Computed values

crystal	symmetry	method	remark	result
K$_2$As$_2$SnS$_6$	P$\bar{3}$, #147	SevenNet-0 (machine-learned potential)	doubtful	conventional cell volume 301.2 Å³; number of formula units Z 1
CdZnBe$_2$Se$_4$	Pm, #6	PET-OMat-S (machine-learned potential)	-	conventional cell volume 172.3 Å³; number of formula units Z 1
Ag$_2$BaGe$_2$	I4/mmm, #139	WC	-	conventional cell volume 222.5 Å³; number of formula units Z 2
scheelite ReRbO$_4$	-	DFT (PBEsol)	-	conventional cell volume (Z = 4) 449.2 Å³
FeNi	P4/nmm, #129	MACE-MPA-0 (machine-learned potential)	-	conventional cell volume 46.09 Å³; number of formula units Z 2
AgSnBr3	P1	DFT (PBEsol)	-	conventional cell volume (Z = 1) 169.5 Å³; volume per atom 33.90 Å³
Y2P	R-3m	r2SCAN meta-GGA	-	conventional cell volume (hexagonal axes) 249.7 Å³; number of formula units Z 3; volume per atom 27.74 Å³
TaBiSr$_2$O$_6$	Pmm2, #25	rev-vdW-DF2	-	conventional cell volume (Z = 1) 168.4 Å³
V$_3$B$_2$	P4/mbm, #127	SOGGA	-	conventional cell volume 95.87 Å³; number of atoms in the cell 10
NiYC$_2$	Amm2, #38	r²SCAN0	-	conventional cell volume 95.68 Å³; number of atoms in the cell 8
Mo4CrSi3	I4/mcm	DFT (PBEsol)	-	conventional cell volume 432.8 Å³; number of formula units Z 4; volume per atom 13.52 Å³
Al$_3$CuAs$_2$Se$_2$	P$\bar{4}$m2, #115	DFT-LDA	-	conventional cell volume 172.4 Å³; number of atoms in the cell 8; volume per atom 21.55 Å³
Al$_3$PSb$_2$	I$\bar{4}$m2, #119	r2SCAN meta-GGA	-	conventional cell volume 314.7 Å³; number of formula units Z 2
Ru3IrSi4	R3	r2SCAN meta-GGA	-	conventional cell volume (hexagonal axes) 316.1 Å³; number of atoms in the cell 24
Zn$_{17}$Lu$_2$	R$\bar{3}$m, #166	DFT (PBE)	-	conventional cell volume (hexagonal axes, Z = 3) 902.3 Å³
GeSi$_3$	P$\bar{4}$m2, #115	PET-OMAD-S (machine-learned potential)	-	conventional cell volume 82.39 Å³; number of atoms in the cell 4
GaCuPr$_2$O$_6$	P2$_1$/c, #14	r2SCAN meta-GGA	-	conventional cell volume (Z = 2) 232.8 Å³; volume per atom 11.64 Å³
Ni$_2$PtHfSi$_4$	Pm, #6	r2SCAN meta-GGA	-	conventional cell volume 115.2 Å³; number of atoms in the cell 8; volume per atom 14.40 Å³
SiF$_4$	I$\bar{4}$3m, #217	r²SCAN+D4	-	conventional cell volume (10 atoms) 147.6 Å³
PtTl$_2$S$_2$	Cmc2$_1$, #36	r²SCAN+rVV10	-	conventional cell volume 488.8 Å³; number of atoms in the cell 20; volume per atom 24.44 Å³
SnPd$_2$Si	Pmc2$_1$, #26	r2SCAN meta-GGA	-	conventional cell volume 138.6 Å³; number of formula units Z 2
Bi$_5$As$_4$Se	Immm, #71	PET-OMat-S (machine-learned potential)	-	conventional cell volume 555.1 Å³; number of atoms in the cell 20
AgPt$_6$Fe	I4/mmm, #139	MACE-MPA-0 (machine-learned potential)	-	conventional cell volume 247.3 Å³; number of atoms in the cell 16; volume per atom 15.46 Å³
AlOCl	Pmmn, #59	r²SCAN+D3(BJ)	-	conventional cell volume (Z = 2) 87.77 Å³; volume per atom 14.63 Å³